Simulation summary

HSE06 predicts that MgMoAu2 [P4/mmm, No. 123] (remark: doubtful: it includes the strain energy of another functional's geometry) has a formation energy of 0.0 eV/atom.
r²SCAN gives SrMgAu2Si2 [P-3m1, No. 164] a volume per atom of 20 Å³/atom.